## ordered In1.5Ga0.5O3 (R3, No. 146), temperature: 900, bands: hse06, carriers: electrons, doping: 19
phonons at Γ and the response to a field (r²SCAN) results
static permittivity, as AMSET was given it: 13.1
polar phonon's effective energy: 70 meV